{"compound": "Mg3ZrTi2N6", "space_group": "C2/m", "method": "PET-OMAD-S (machine-learned potential)", "conventional cell volume (24 atoms) [Å³]": 246.0}
{"compound": "Pt3AlO2", "space_group": "P3m1", "method": "r2SCAN", "cell volume V (Z = 3) [Å³]": 216.4, "volume per atom [Å³]": 12.02}
{"compound": "cubic Zn2Mn6CN", "space_group": "#225", "method": "LDA", "unit cell volume [Å³]": 408.2, "number of atoms in the cell": 40}
{"compound": "theta-Ga2Cu", "method": "r2SCAN", "cell volume V [Å³]": 45.88, "number of formula units Z": 1}
{"compound": "patronite VS4", "space_group": "C2/c", "method": "r2SCAN+D3(BJ)", "unit cell volume (Z = 8) [Å³]": 825.3, "volume per atom [Å³]": 20.63}
{"compound": "orthorhombic BiAgSBr2", "space_group": "#63", "method": "r2SCAN+rVV10", "cell volume V (20 atoms) [Å³]": 516.2}
{"compound": "tetragonal K4IClBr2", "space_group": "#82", "method": "r2SCAN", "unit cell volume [Å³]": 812.2, "number of formula units Z": 2}
{"compound": "cubic NiTiSb", "space_group": "#216", "method": "r2SCAN", "unit cell volume [Å³]": 206.5, "number of atoms in the cell": 12}
{"compound": "tetragonal Ga3Zr", "space_group": "#139", "method": "PBE", "volume of the conventional unit cell (Z = 2) [Å³]": 140.9}
{"compound": "hexagonal BeGdSi", "space_group": "#187", "method": "r2SCAN", "unit cell volume [Å³]": 53.97, "number of atoms in the cell": 3}
{"compound": "1T-SnSSe", "method": "r2SCAN+rVV10", "conventional cell volume (3 atoms) [Å³]": 73.94}
{"compound": "tetragonal Pd4S", "space_group": "#114", "method": "SevenNet-l3i5 (machine-learned potential)", "unit cell volume (Z = 2) [Å³]": 153.3}
{"compound": "rock-salt AgCl", "method": "r2SCAN", "cell volume V [Å³]": 170.1, "number of formula units Z": 4}
{"compound": "HgPt(CN)2", "space_group": "Pmn21", "method": "r2SCAN+rVV10", "cell volume V [Å³]": 193.6, "number of atoms in the cell": 12}
{"compound": "triclinic Hg5Zn4S3Te6", "space_group": "#1", "method": "PBE", "unit-cell volume (18 atoms) [Å³]": 539.1}
{"compound": "monoclinic Cu2GeSe3", "space_group": "#9", "method": "r2SCAN", "volume of the unit cell [Å³]": 517.4, "number of formula units Z": 4}